HSE06 gives rhombohedral NaO₃Br in No. 160 a computed E_g^dir of 4.862 eV.

r2SCAN predicts that PbO in Pbcm has a maximum eigenvalue of the hole effective-mass tensor of 7.859 m_0 and a separation ΔE between the top valence band and the next lower band at the hole band edge of 0.21 eV.